Calculated properties

r²SCAN+rVV10 predicts that Rb2VSe3 (C2/m) has a unit-cell volume (Z = 4) of 791.5 Å³.
r²SCAN+D3(BJ) gives InGaAlAs3 (P3m1) a unit-cell volume of 292.2 Å³ and a number of formula units Z of 2.